First-principles data

Formula & Symmetry & Method & Result \\
\hline
BiCd2Na2P & Cm & PET-OMat-S (machine-learned potential) & unit cell volume (12 atoms) 319.7 Å³ \\
HfZrNi2Ge4 & P4mm & r²SCAN+rVV10 & unit cell volume 126.5 Å³; number of formula units Z 1 \\